Simulation summary

| Formula | Symmetry | Method | Local magnetic moment on Ce excluding the Dy 4f moments [Bohr magnetons] |
|---|---|---|---|
| rubidium cerium dysprosium sulfide (Rb2Ce2DyS6) | No. 12 | r2SCAN+rVV10 | 0.56 |